First-principles data

Y3RhSe2 in Immm by r2SCAN meta-GGA -> ρλ figure of merit along the worst transport axis 39.7 ×10⁻¹⁶ Ω m²
CoGa3(BO3)4 in R32 by r2SCAN meta-GGA -> net magnetization 0.00 μ_B/atom
Hf3 Na5 Te14 Ti4 in R-3m by r2SCAN meta-GGA (remark: the magnetic order is undecided) -> maximum on-site magnetic moment 0.95 μB, net magnetization 0.07 T, Fermi-level spin polarization magnitude 50 %, ferromagnetic stabilization energy relative to the lowest competing magnetic order 0.0 meV per magnetic atom
Sr2SbSnAs in P21/m by DFT (PBEsol) (remark: without LO-TO splitting) -> highest-frequency Γ mode without LO–TO splitting 190 1/cm
HfZrCu2 in P4mm by HSE06 hybrid DFT -> Debye temperature Θ<sub>D</sub> from the average sound velocity 314.9 K
KNaPtH6 in P312 by r2SCAN shifted to the HSE06 gap -> long-wavelength index of refraction 1.73, electronic dielectric constant 2.98, 589 nm refractive index 1.77, long-wavelength refractive-index anisotropy 0.004, 589 nm birefringence 0.005, Abbe number V<sub>d</sub> 26
Cs3 Np2 Se6 Th1 in C2/m by r2SCAN+rVV10 -> plasma frequency 1.86 eV, √⟨v_F²⟩ 3.71 ×10⁵ m/s, ρ<sub>0λ</sub> product 54.7 ×10⁻¹⁶ Ω m², smallest intraband plasma frequency 1.26 eV, plasma frequency along the direction where it is highest 2.12 eV, ρλ along the most favorable axis 43.4 ×10⁻¹⁶ Ω m²
Hg1 K1 Sb1 Sr1 in P-43m by r2SCAN meta-GGA -> bulk modulus B<sub>0</sub> 24 GPa
ordered Sn<sub>0.5</sub>Si<sub>0.5</sub>O<sub>2</sub> in P6<sub>3</sub>mc by MS2 (remark: doubtful: the cell and its end members may not have kept one structure) -> alloy formation enthalpy from the P63/mmc parent compounds SiO<sub>2</sub> and SnO<sub>2</sub> 24.85 meV/atom
Cd1 Te3 Zn2 in P3m1, pressurized to 1.5 GPa by r2SCAN meta-GGA -> lowest optical phonon frequency at Γ (imaginary shown as negative) 29.47 1/cm
Ir1 Pd1 Sc2 in P4/mmm by r2SCAN meta-GGA -> ρλ figure of merit along the worst transport axis 15.6 ×10⁻¹⁶ Ω m²
BaCaRuBO6 in F-43m by HSE06 hybrid DFT (remark: not the ground state) -> mean atomic volume 10.4 Å³ per atom